Computed values

Al₂SbP [Cm, monoclinic] | r²SCAN | unit cell volume 589.9 Å³ | number of formula units Z 6